We ran rSCAN on PbSi3Ge4 (R3m) (remark: doubtful: it includes the strain energy of another functional's geometry) and found that its formation energy per atom is 0.16 eV atom⁻¹.
We ran r²SCAN+rVV10 on MnP-type chromium monoarsenide and found that its formation energy per atom is -0.41 eV atom⁻¹.
When MgBeSi2P4 (I-4) is calculated with r²SCAN, the formation energy per atom is -0.44 eV atom⁻¹.
We ran GGA-PBEsol on BaCdBiF (P4/nmm) and found that its formation energy per atom is -1.75 eV atom⁻¹.
When PuPdSn (P63/mmc) is calculated with r²SCAN, the formation energy per atom is -0.71 eV atom⁻¹.
When LiV3Rh4Sb4 (P-43m) is calculated with r²SCAN, the formation energy per atom is -0.52 eV atom⁻¹.
We ran r²SCAN on Ca2N2Br (C2/c) and found that its formation energy per atom is -1.27 eV atom⁻¹.
When Sr2Au4GeSi3 (P-4m2) is calculated with r²SCAN, the formation energy per atom is -0.50 eV atom⁻¹.
When Mg4Pt15Al (P4/mmm) is calculated with r²SCAN, the formation energy per atom is -0.64 eV atom⁻¹.
When InAl3STe5 (Cm) is calculated with rVV10, the formation energy per atom is -0.45 eV atom⁻¹.
When ZrSi3 (Pm-3m) is calculated with GGA-PBEsol, the formation energy per atom is -0.25 eV atom⁻¹.
When Sc2ReSi2 (P4/mbm) is calculated with r²SCAN, the formation energy per atom is -0.76 eV atom⁻¹.
When Nb2NiB3 (Fmmm) is calculated with r²SCAN, the formation energy per atom is -0.67 eV atom⁻¹.
We ran r²SCAN on RhCu3H (R3m) and found that its formation energy per atom is 0.00 eV atom⁻¹.
We ran r²SCAN on Na3Gd(CO3)3 (Ama2) and found that its formation energy per atom is -2.14 eV atom⁻¹.
When Ba2SrGe6 (Immm) is calculated with r²SCAN, the formation energy per atom is -0.53 eV atom⁻¹.
We ran optPBE-vdW on Ca3GdNP2 (Immm) and found that its formation energy per atom is -1.34 eV atom⁻¹.
When Mg2B25 (P-4n2) is calculated with r²SCAN, the formation energy per atom is -0.10 eV atom⁻¹.
When In2Si (Fm-3m) is calculated with GGA-PBEsol, the formation energy per atom is 0.22 eV atom⁻¹.
When Zr2TiO6 (P42/mnm) is calculated with HSE, the formation energy per atom is -3.40 eV atom⁻¹.
When Mn3In2I8 (C2/m) is calculated with r²SCAN+U+rVV10, the formation energy per atom is -0.68 eV atom⁻¹.
When KBa2MgMn4As5 (P4mm) is calculated with r²SCAN+rVV10, the formation energy per atom is -0.94 eV atom⁻¹.
We ran r²SCAN+SOC on PdPt5Cu2 (I4/mmm) and found that its formation energy per atom is -0.11 eV atom⁻¹.
We ran r²SCAN on Ni7Au (Fm-3m) and found that its formation energy per atom is 0.10 eV atom⁻¹.